Computed values

| formula | symmetry | case | theory | heat of solution of the dopant [eV] | heat of solution of the dopant at saturation [eV] | change of volume by one atom of the dopant [Å³] |
|---|---|---|---|---|---|---|
| Nb15IrN16 | #42 | dilute Ir dopant | r2SCAN meta-GGA | 3.83 | 4.20 | 2.5 |